Formula	Space group	Method	Wavenumber of the lowest-lying optical phonon at the Brillouin zone centre (negative if imaginary) [1/cm]
SrAg5	No. 216	r2SCAN meta-GGA	48.25
MgScTi	No. 129	DFT (PBEsol)	99.17